DFT results

crystal & space group & case & theory & remark & result \\
\hline
CuNiO₃Zn & C2 & - & r²SCAN+U & - & ρ 6.81 g/cc; energy relative to competing phases 74 meV/atom \\
Bi₄Ge₃O₁₂ (bismuth germanate) & I4̄3d & germanium on the bismuth site & HSE06 & further charges may be stable & transition level (+1/−1) above Ev 2.22 eV; transition level (+1/−1) below Ec 2.74 eV \\
BMg₂N₃Zn & P6₃/mmc & - & r2SCAN & - & ρ 3.27 g/cc; energy relative to competing phases 12 meV/atom; cohesive energy Ec 4.50 eV per atom \\
In₂Mg₃S₆ & R3 & mobile holes (h⁺) & HSE06 + spin-orbit coupling & - & 900 K Seebeck coefficient when doped to 1e+18 carriers per cubic centimeter 731 uV/K; 900 K Seebeck coefficient when doped to 1e+19 carriers per cubic centimeter 533 uV/K; 900 K Seebeck coefficient when doped to 1e+20 carriers per cubic centimeter 335 uV/K; 900 K Seebeck coefficient when doped to 1e+21 carriers per cubic centimeter 139 uV/K \\
CdHg₃S₂Te₂ & Amm2 & - & PET-OMAD-S (machine-learned potential) & - & isotropic shear modulus μ (Hill approximation) 11.12 GPa; Young's modulus E in the Hill approximation 30.98 GPa; Hill-averaged Poisson ratio 0.393; aggregate compressional wave velocity VP 2.951 km/s; vt (polycrystal) 1.240 km/s; Debye temperature ΘD from the average sound velocity 134.8 K \\
Ag₅GaLa₆ & Immm & - & r2SCAN & - & shortest La–Ga distance 3.26 Å; shortest La–Ag distance 3.28 Å \\
Bi3ScO6 & P21/c & - & r2SCAN & - & ΔEf -1.85 eV per atom \\
C₂₄H₂₈Ni₂ & P1̄ & - & r²SCAN+rVV10 & - & energy above the hull (EAH) 170 meV/atom; cohesive energy Ec 4.82 eV per atom; ρ 1.56 g/cc \\
C₂₂H₃₀N₄O₁₂Zn₃ & P1̄ & - & r²SCAN+rVV10 & - & mean N Bader volume 12.7 Å3; mean H Bader volume 6.1 Å3; mean Zn Bader volume 9.9 Å3; mean C Bader volume 8.8 Å3; mean O Bader volume 16.0 Å3 \\
CsPbBr3 & P4/mbm & -1% uniaxial strain along [001] & TASK & - & computed bandgap energy 3.20 eV \\
AgAlBrCl3 & P1 & - & r²SCAN+rVV10 & - & zz component of the Br electric-field-gradient tensor in its principal axis system 22.7 ×10²¹ V/m²; quadrupole asymmetry parameter for bromine 0.98; absolute value of eQV_zz/h at the bromine nucleus 170 MHz; position of the highest-frequency peak in the bromine NQR spectrum 97.4 MHz \\
CdTe₄Zn₃ & Pmm2 & - & Stillinger-Weber (force field) & - & ω_max(Γ) of the simulation cell 274.1 cm⁻¹ \\
Fe2Al3Si3 & P21/c & - & r2SCAN & - & ΔEf -0.21 eV per atom \\
PdAgC2 & R-3m & - & PBEsol & - & C13 133.2 GPa; C33 445.0 GPa; C44 29.30 GPa; direction-averaged Drude plasma frequency 4.340 eV; basal-plane Drude plasma energy ħω_p 4.707 eV; ħω_p,c 3.490 eV \\
Cs3SrCr2Br9 & P-3m1 & - & r²SCAN+U+rVV10 & - & transport spin polarization 100 % \\
Cu₂F₇NaTl₂ & I4/mmm & - & r2SCAN & - & volume per atom 14.8 Å³ per atom \\